With r2SCAN+rVV10, we obtain for stannite Cu2ZnSiTe4(110) (I-42m) (Cu2Te2 termination above ZnSiTe2, from the bulk band edges) a surface electron affinity χ of 4.74 eV.
With r2SCAN+D3(BJ)-ATM, we obtain for the (11-20) surface of SrBiO3 (R-3) (12.2 Å film) a surface electron affinity χ of 3.84 eV.
With N12, we obtain for SrSn2Te3(010) (C2/m) (thickness t = 20.5 Å) a surface electron affinity χ of 4.38 eV.
With r2SCAN, we obtain for the (0001) surface of Ho2O2S (P-3m1) (ending in O over Ho, from the bulk band edges) (remark: 4f levels left out) a surface electron affinity χ of 2.16 eV.